DFT results

According to r2SCAN, La<sub>3</sub>Os<sub>2</sub>O<sub>10</sub> [C2/m, #12] has a m<sub>e</sub>* (8° from [001]) of 7.1 m_0, an electron effective mass m<sub>e</sub>* along the b direction of 19 m_0 and an electron effective mass at 8° from the normal to the bc plane of 32 m_0.
According to r2SCAN, Sr<sub>2</sub>PtO<sub>3</sub> [Immm, #71] has an electron effective mass m<sub>e</sub>* along the b direction of 0.14 m_0 and an electron effective mass along [100] of 8.4 m_0.
At the r2SCAN level, RbK2AlF6 [P21/c] shows an electron effective mass m<sub>e</sub>* along the b direction of 0.56 m_0 and an electron effective mass perpendicular to that direction of 0.55 m_0.
According to r2SCAN+rVV10, Cs<sub>3</sub>NaTh<sub>2</sub>S<sub>6</sub> [C2/m, #12] has a m<sub>e</sub>* (10° from [100]) of 0.63 m_0, an electron effective mass m<sub>e</sub>* along the b direction of 0.78 m_0 and an electron effective mass at 10° from the normal to the ab plane of 0.93 m_0.